First-principles data

Na2H2OSe [Pm] by DFT (LDA) => cell volume 87.14 Å³, number of formula units Z 1
orthorhombic YCu [Cmcm, #63] by DFT (r2SCAN) => unit cell volume (8 atoms) 172.3 Å³, volume per atom 21.53 Å³
Sr2PtLi [R3m] by hybrid DFT (HSE06) => unit cell volume (hexagonal axes) 397.5 Å³, number of atoms in the cell 12
orthorhombic HgZn2TeSe2 [Imm2, #44] by PET-OMat-S+D3(BJ) (machine-learned potential) => unit cell volume (12 atoms) 319.0 Å³
monoclinic SnIrSe3 [P2_1/m, #11] by r2SCAN+rVV10 => conventional cell volume (10 atoms) 229.7 Å³
tetragonal LaAgMgIn4 [P4/mmm, #123] by r2SCAN+rVV10 => unit-cell volume (7 atoms) 175.3 Å³
monoclinic Ca2Cu2Si [C2/c, #15] by r2SCAN+D3(BJ) => conventional cell volume (Z = 4) 380.1 Å³
Y3Ta5C7 [R3m] by DFT-PBE => unit-cell volume (hexagonal axes, 45 atoms) 600.8 Å³, volume per atom 13.35 Å³
InScN2 [P-6m2] by DFT (r2SCAN) => cell volume 56.27 Å³, number of atoms in the cell 4, volume per atom 14.07 Å³
orthorhombic ReRuP [Pnma, #62] by DFT (r2SCAN) => volume of the conventional unit cell (Z = 4) 158.6 Å³, volume per atom 13.22 Å³
tetragonal Lu2CuGa8 [P4/mmm, #123] by DFT-PBE => unit-cell volume (Z = 1) 201.8 Å³
orthorhombic Fe2Co2NiPt3 [Fmmm, #69] by PET-OMat-S (machine-learned potential) => unit cell volume (Z = 4) 419.7 Å³, volume per atom 13.11 Å³
spinel manganese thiochromite by r2SCAN+D3 (remark: D3 may have made this false) => volume of the conventional unit cell (56 atoms) 1012 Å³, volume per atom 18.08 Å³
WSnSe4 [P-6m2] by DFT (LDA) => unit cell volume 130.4 Å³, number of formula units Z 1
tetragonal MgMnSe2 [P-4m2, #115] by DFT-PBEsol => unit cell volume 101.1 Å³, number of formula units Z 1
RbAgAlF6 [Imma] by DFT (r2SCAN) => unit-cell volume 526.7 Å³, number of formula units Z 4, volume per atom 14.63 Å³